Calculated properties

r2SCAN+rVV10 gives Ni3PdTe8 (C2/m) a 3d orbital population per Ni atom (occupied states) of 8.8, an occupied Ni 3d band center relative to the Fermi level of -2.67 eV, a 4d orbital population per Pd atom (occupied states) of 9.1, an occupied Pd 4d band center relative to the Fermi level of -4.12 eV, a 5s orbital population per Te atom (occupied states) of 1.9 and an occupied Te 5s band center relative to the Fermi level of -11.69 eV.
r2SCAN+SOC predicts that conduction-band electrons in LiNbF6 (R-3) (remark: The electrons are so heavy that they may hop rather than move in bands, which the calculation assumes) has a max. power factor/τ (T = 300 K) of 4.6 ×10¹⁰ W/(m K² s), a max. power factor/τ (T = 600 K) of 3.0 ×10¹⁰ W/(m K² s) and a max. power factor/τ (T = 900 K) of 2.2 ×10¹⁰ W/(m K² s).